First-principles data

## BiP [R3m], at p = 0.5 GPa
MACE-MPA-0 (machine-learned potential) results
relative enthalpy ΔH vs. the C2/m polymorph: 38.27 meV atom⁻¹